r2SCAN with HSE06 band edges gives La on Ca's site in CaMg(AsO4)F (space group C2/c) (in the growth that favours it most) a formation energy with Fermi level at valence band top (charge +1) of -3.50 eV and a formation energy with Fermi level at valence band top (charge -1) of 6.77 eV. r2SCAN meta-GGA gives orthorhombic ScAlGe (space group Pnma, #62) an interband ε2 (0.5 eV) of 69, an interband ε2 (0.75 eV) of 48, an interband ε2 (1 eV) of 42, an interband ε2 (1.25 eV) of 32, an interband ε2 (1.5 eV) of 28 and an interband ε2 (2 eV) of 20. r2SCAN meta-GGA predicts that orthorhombic CaCm₂H₈ (space group Immm, #71) has an electron mass (along a) of 0.82 m_e, an electron mass (along c) of 0.88 m_e and an electron mass (along b) of 1.4 m_e. G0W0 from r2SCAN gives rhombohedral LiBiF₆ (lithium hexafluorobismuthate) (space group R-3, #148) a theoretical band gap by G0W0 of 7.10 eV. r2SCAN meta-GGA predicts that tetragonal Ca₄Pt (space group I4₁/amd, #141) has a resistivity times mean free path along worst axis of 29.8 ×10⁻¹⁶ Ω m². r2SCAN meta-GGA gives tetragonal Mg₄Rh₃Pd (space group I4/mmm, #139) an electrons per atom (filled shells, Rh 4d) of 8.9, a band centre from the Fermi level (filled shells, Rh 4d) of -1.73 eV, an electrons per atom (filled shells, Pd 4d) of 9.6 and a band centre from the Fermi level (filled shells, Pd 4d) of -3.00 eV. r2SCAN meta-GGA gives orthorhombic Fe₆NiIr (space group Cmmm, #65) a field gradient's asymmetry (Ni) of 0.04. r2SCAN meta-GGA gives tetragonal Cs₂ZnF₄ (space group I4/mmm, #139) a nearest neighbours (Zn–F) of 1.97 Å and a nearest neighbours (Cs–F) of 3.02 Å. PET-MAD-S 1.6+D3(BJ) (machine-learned potential) gives tetragonal ZnSiN₂ (zinc silicon nitride) (space group I-42d, #122) a volume of 10.1 Å³/atom. r2SCAN+U predicts that triclinic Eu₂Co(SO₄)₂(TeO₃)₂ (space group P-1, #2) has a states at Fermi level with spin-orbit coupling of 0.34 per eV per atom. HSE06 + spin-orbit coupling gives holes in Ba(N3)2 (space group P21/m) a highest power factor over relaxation time (300 K) of 6.1 ×10¹⁰ W/(m K² s), a highest power factor over relaxation time (600 K) of 12 ×10¹⁰ W/(m K² s) and a highest power factor over relaxation time (900 K) of 13 ×10¹⁰ W/(m K² s). r2SCAN meta-GGA predicts that monoclinic HfFe₅P₃ (space group P2₁/m, #11) has a plasma frequency of 1.93 eV, a rms Fermi velocity of 2.07 ×10⁵ m/s, a resistivity times mean free path of 30.5 ×10⁻¹⁶ Ω m², a lowest plasma frequency of 1.72 eV, a highest plasma frequency of 2.24 eV and a resistivity times mean free path along best axis of 24.7 ×10⁻¹⁶ Ω m².